## Mg4Co2Pd5Sb4 (P-42m), double counting: fixed, bands: r2scan, kelvin: 600
r²SCAN+DMFT at 600 K with a fixed double counting, paramagnetic results
DMFT-calculated electronic gap of the paramagnet: 0.0 eV
maximum persistent local moment μ$_{loc}$ (one Cartesian component, paramagnetic DMFT): 1.16 μ_B
largest DMFT instantaneous on-site magnetic moment (z component): 1.57 μ_B

## Ni$_{4}$CaO$_{6}$ (Cmcm, orthorhombic), j: 0.3, double counting: following, bands: pbesol, kelvin: 600
PBEsol+DMFT at 600 K with J = 0.3 eV, paramagnetic results
DMFT-calculated electronic gap of the paramagnet: 0.0 eV
maximum persistent local moment μ$_{loc}$ (one Cartesian component, paramagnetic DMFT): 1.36 μ_B
largest DMFT instantaneous on-site magnetic moment (z component): 1.62 μ_B

## Nb3Cr3N (Fd-3m)
PBEsol+DMFT at 600 K with a fixed double counting, paramagnetic results
DMFT-calculated electronic gap of the paramagnet: 0.0 eV
DMFT mass enhancement: 1.25
DMFT Sommerfeld coefficient C$_{el}$/T per formula unit: 26.1 mJ/(mol K²)
instantaneous on-site magnetic moment m$_{inst}$ (DMFT): 2.061 μ_B
long-lived local magnetic moment (DMFT): 0.35 μ_B